Calculated properties

Formula	Symmetry	Theory	Unit-cell volume (Z = 1) [Å³]	Volume per atom [Å³]
Cu7NiCr8O32	P-1	r²SCAN+U	561.6	11.70